With r2SCAN+rVV10, we obtain for I4/mcm Ta2B(101) on P63/mmc Lu(0001) a separation work of 3.62 J/m², a shortest interatomic distance across the interface of 2.53 Å and a contact potential V$_{c}$ of 0.0352 eV.
Calculations on intermetallic CoNi$_{5}$Zn$_{4}$ (P4/mmm) with DFT (r2SCAN) yield a shortest Co–Ni distance of 2.44 Å and a shortest Ni–Zn distance of 2.49 Å.
Calculations on the cesium cobalt hafnium sulfide CsCoHfS$_{3}$ (P2$_{1}$/m) with DFT (r2SCAN) yield an electron m* (∥ b) of 0.32 m_e, an effective electron mass at 10° to the a* axis of 1.3 m_e and an electron effective mass in a direction tilted 10 degrees from the c axis of 3.8 m_e.
With DFT (LDA), we obtain for VP$_{4}$ (vanadium tetraphosphide) (C2/m) a DOS within ~0.2 eV of E$_{F}$ of 0.335 states/eV per atom, a direction-averaged Drude plasma frequency of 3.767 eV and an orientation-averaged ρλ product of 17.86 10⁻¹⁶ Ω m².
Calculations on Sb$_{2}$SiO$_{5}$ (Cmc2$_{1}$) with DD-r2SCANH with spin-orbit coupling yield a computed band-gap energy of 5.19 eV.
Calculations on the calcium gallium fluoride CaGaF$_{5}$ (P2$_{1}$2$_{1}$2$_{1}$) with DFT (r2SCAN) yield an energy separation between the two highest valence bands of 0.00 eV.
With DFT (r2SCAN), we obtain for NbWMn4 (#216) a formation energy from the elements of 0.08 eV/atom.
With DFT (r2SCAN), we obtain for a VZn$_{3}$/GaN(0001) Schottky contact an energy per unit interface area of 1.15 J/m².